{"compound": "PaCr2TlO8", "space_group": "#12", "method": "r²SCAN", "volume [Å³ per atom]": 18}
{"compound": "FeY6I10", "space_group": "#2", "method": "r2SCAN+rVV10", "volume [Å³ per atom]": 36}